Simulation summary

Compound & Symmetry & Functional & Result \\
\hline
Cd$_{3}$HgZn$_{2}$Te$_{3}$Se$_{3}$ & No. 8 & optPBE-vdW & unit cell volume 749.0 Å³; number of atoms in the cell 24 \\
LaLuAl$_{2}$O$_{6}$ & No. 123 & PBEsol & volume of the conventional unit cell (Z = 1) 102.5 Å³ \\
CaCuPb3 & Pm-3m & r2SCAN & conventional cell volume (5 atoms) 147.3 Å³ \\
MoMnAl$_{2}$ & No. 99 & r2SCAN & volume of the unit cell (4 atoms) 54.36 Å³ \\
Cd4ZnSe2Te3 & R3m & Stillinger-Weber (force field) & unit cell volume (hexagonal axes) 908.1 Å³; number of atoms in the cell 30; volume per atom 30.27 Å³ \\
Fe$_{3}$Co$_{3}$Ni & No. 42 & r2SCAN & cell volume V 315.4 Å³; number of atoms in the cell 28 \\
V$_{6}$SnGe & No. 187 & PBEsol & cell volume V 113.1 Å³; number of formula units Z 1 \\
Mn$_{2}$TiGa & No. 123 & r2SCAN & cell volume 54.36 Å³; number of formula units Z 1 \\
Hf$_{3}$TiN$_{4}$ & No. 221 & r2SCAN & cell volume V 89.25 Å³; number of formula units Z 1 \\
AgCuCdSnSe$_{4}$ & No. 82 & r2SCAN & unit cell volume 419.9 Å³; number of atoms in the cell 16 \\
In$_{2}$Al$_{4}$Ga$_{2}$As$_{5}$N$_{3}$ & No. 6 & PBEsol & unit cell volume (Z = 1) 296.4 Å³ \\
InSb & - & BLYP & cell volume V 312.3 Å³; number of formula units Z 4; volume per atom 39.04 Å³ \\